{"formula": "CsAu2As", "sg": "Cmcm, orthorhombic", "xc": "DFT (r2SCAN)", "volume of the conventional unit cell (Z = 4) [Å³]": 535.4, "volume per atom [Å³]": 33.46}
{"formula": "ZrWSiN", "sg": "R3m, rhombohedral", "xc": "DFT (r2SCAN)", "cell volume (hexagonal axes) [Å³]": 171.0, "number of formula units Z": 3}
{"formula": "hexagonal Ge2Sb2Te5", "sg": "P-3m1, trigonal", "xc": "r2SCAN+rVV10", "cell volume V (9 atoms) [Å³]": 272.1}
{"formula": "CuV2Se4", "sg": "C2/m", "xc": "hybrid DFT (HSE06)", "cell volume [Å³]": 249.8, "number of formula units Z": 2, "volume per atom [Å³]": 17.84}
{"formula": "BiSb7", "sg": "R3m, rhombohedral", "xc": "DFT (LDA)", "volume of the unit cell (hexagonal axes) [Å³]": 734.7, "number of atoms in the cell": 24}
{"formula": "ThTaN3", "sg": "Pm-3m", "xc": "DFT (r2SCAN)", "unit cell volume (5 atoms) [Å³]": 66.15}
{"formula": "VTaSiC3", "sg": "P3m1", "xc": "SCAN", "volume of the unit cell (6 atoms) [Å³]": 71.29, "volume per atom [Å³]": 11.88}
{"formula": "Ga4As3N", "sg": "P-43m", "xc": "SevenNet-l3i5 (machine-learned potential)", "conventional cell volume (8 atoms) [Å³]": 159.3}